Crystal  Symmetry  Method  Fröhlich coupling α of the electrons  Binding of the electrons' large polaron [meV]  Mass of the electrons' large polaron [mₑ]  Fröhlich coupling α of the holes  Binding of the holes' large polaron [meV]  Mass of the holes' large polaron [mₑ]
orthorhombic TiSnO₄  Cmm2  DFT (r2SCAN)  1.96  161.0  1.230  2.76  228.5  2.921